| crystal | symmetry | theory | remark | result |
|---|---|---|---|---|
| Ta2Cr3Si | P63/mmc | r2SCAN | - | net magnetisation 0.00 μB per formula unit |
| rhombohedral CdSSeZn | No. 160 | HSE06 | - | magnetic moment per formula unit 0.00 μB |
| FeO | Cmcm | PBEsol+SOC | - | magnetic moment per formula unit 0.00 μB |
| rhombohedral sodium yttrium sulfide | No. 166 | HSEsol | - | total spin moment per formula unit 0.00 μB |
| YGeAsTe | R3m | r2SCAN+D4 | - | magnetic moment 0.00 μB/formula unit |
| cubic perovskite lanthanum titanium trioxide | - | r2SCAN | - | magnetic moment per formula unit 0.00 μB |
| HfSi2O6 | C2/c | r2SCAN | - | net magnetic moment 0.00 μB/formula unit |
| trigonal Co$_2$MgPd$_3$ | No. 164 | HSE06 | another spin order may be lower | magnetic moment 4.42 μB per formula unit |
| monoclinic Cr$_2$Na$_2$PaS$_6$ | No. 12 | r2SCAN | - | total magnetic moment 7.00 μB/formula unit |
| C15 Co$_2$Ta | - | r2SCAN | - | net moment 3.13 μB/formula unit |
| monoclinic Cl$_2$CrF$_4$W | No. 12 | PBEsol | another spin order may be lower | magnetic moment 1.72 μB per formula unit |
| AgAlO2 | I-42d | r2SCAN | - | net magnetic moment 0.00 μB per formula unit |
| Li2MgGeS4 | P-42m | r2SCAN | - | magnetic moment per formula unit 0.00 μB |
| cubic quadruple perovskite CaMn$_7$O$_{12}$ | - | r2SCAN | - | magnetic moment 27.0 μB per formula unit |
| orthorhombic CoCrGe | No. 62 | r2SCAN | - | total magnetic moment 0.00 μB per formula unit |
| Mn3PtRu2Sb3 | P3m1 | PBE | another spin order may be lower | magnetic moment per formula unit 8.87 μB |